Simulation summary

1. triclinic KSn2MoF8 (P-1, no. 2): r2SCAN+U net magnetic moment 0.25 μB/atom
2. monoclinic NbSn2Se6 (C2/m, no. 12): r2SCAN+D3(BJ) shortest distance from Nb to its first shell of neighbours 2.595 Å, longest distance from Nb to its first shell of neighbours 2.625 Å